Calculated properties

| compound | space group | theory | total magnetic moment [μB/formula unit] |
|---|---|---|---|
| monoclinic KNiO₄Sb | Cm | r2SCAN | 0.00 |